Calculated properties

vdW-DF-cx gives Tl₂Ag₂GeTe₄ (space group Fmm2) a net magnetic moment μ of 0.00 μB/atom.

r²SCAN gives YRh4Ga3 (space group P4/mmm) a net magnetic moment μ of 0.00 μB/atom.

r²SCAN predicts that Ti₄Ta₅O (space group Immm) (remark: the magnetic order is undecided) has a net magnetic moment μ of 0.00 μB/atom.

LDA predicts that MoIr3Co2 (space group C2/m) has a net magnetic moment μ of 0.24 μB/atom.

r²SCAN gives Ba₂₁Ge₂O₅ (space group Fd3̄m) a net magnetic moment μ of 0.00 μB/atom.

r²SCAN predicts that PdGa₅Al₃O₁₄ (space group P1) has a net magnetic moment μ of 0.00 μB/atom.

r2SCAN+U predicts that CsUF6 (space group R-3) has a net magnetic moment μ of 0.12 μB/atom.

r2SCAN+rVV10 predicts that Na₂LiNpI₆ (space group R3) has a net magnetic moment μ of 0.40 μB/atom.

r2SCAN+rVV10 gives TlBO2 (space group R-3c) a net magnetic moment μ of 0.00 μB/atom.

r²SCAN predicts that Fe₁₉Ge₁₂ (space group C2) has a net magnetic moment μ of 1.49 μB/atom.

r²SCAN gives HfTiCoIn (space group P4mm) (under uniaxial strain of +2% in the [110] direction, other dimensions fixed) a net magnetic moment μ of 0.37 μB/atom.

SCAN gives LaOs2 (space group P63/mmc) a net magnetic moment μ of 0.00 μB/atom.

r²SCAN predicts that Al₄GeS₄ (space group Pa3̄) has a net magnetic moment μ of 0.00 μB/atom.

r²SCAN gives Ti₃NbS₆ (space group R3̄) a net magnetic moment μ of 0.00 μB/atom.

GGA-PBEsol predicts that Co3Ni2Cu2 (space group R3m) (at 6 GPa) has a net magnetic moment μ of 0.82 μB/atom.

r2SCAN+U gives MnIn₂F₄ (space group I4/mmm) a net magnetic moment μ of 0.00 μB/atom.